Computed values

Ba₂CaSeO₆ (space group Fm3̄m) by HSE06 hybrid DFT → ΔHf -2.20 eV per atom
Cs₂KTiF₆ (space group Fm3̄m) by r2SCAN meta-GGA → N(E) within ~0.4 eV of EF 0.302 states/eV per atom, spin polarization ratio near the Fermi energy 99.98 %, highest spin magnetic moment among all atomic sites 0.901 Bohr magnetons
BaTiRuO₆ (space group P312) by r2SCAN meta-GGA (remark: has imaginary modes; without LO-TO splitting) → highest phonon wavenumber at q = 0 (without LO–TO splitting) 716 cm-1
Ni5Si (space group Cm) by r2SCAN meta-GGA → nickel 3d density of states at the Fermi energy per eV per nickel atom 1.20, silicon 3p density of states at the Fermi energy per eV per silicon atom 0.22
β-Ca2SiO4 (space group P21/c), F on O's site, site 4e at 0.28 0.51 0.06 by r2SCAN with HSE06 band edges → E(+/-) - E_VBM 5.27 eV, E_CBM - E(+/-) 1.37 eV
Bi₂OSe₂ (space group Cmc2₁) by r2SCAN+rVV10 → Se 4p orbital occupancy per atom 4.6, normalized first moment of the occupied Se 4p projected density of states about the VBM -2.11 eV
high-pressure orthorhombic FeP₄ by r2SCAN meta-GGA → magnetic moment per atom 0.00 μ_B/atom
orthorhombic BaNi₂P₄ by r2SCAN meta-GGA → average frequency weighted by the Ba partial VDOS 88 cm-1, average frequency weighted by the Ni partial VDOS 194 cm-1, average frequency weighted by the P partial VDOS 301 cm-1
Ce₆PuCoTl₂ (space group Fm3̄m) by r2SCAN meta-GGA → Tl 6p orbital occupancy per atom 2.0, occupied Tl 6p band centre relative to EF -0.89 eV
La3InSe6 (space group Cmc21) by r2SCAN+rVV10 → Vzz(In) -5.08 ×10²¹ V/m², In-site field-gradient asymmetry parameter 0.66, absolute value of eQV_zz/h at the indium nucleus 94.9 MHz, highest In NQR frequency 15.2 MHz
Mg₃SeS₂ (space group Immm), S self-interstitial by r2SCAN with HSE06 band edges → zero-phonon transition energy for electron capture by the q = +1 defect 2.60 eV, Franck–Condon shift for electron capture at charge +1 0.61 eV, peak emission energy Eem for electron capture at charge +1 (if radiative) 1.98 eV, FWHM at 300 K of the luminescence from electron capture by a centre of charge +1 0.45 eV
Mn7Co (space group R-3m) by PBEsol+DMFT → largest long-lived d-shell local moment in the paramagnetic state 3.645 Bohr magnetons, instantaneous d-shell moment (maximum over sites) 3.778 Bohr magnetons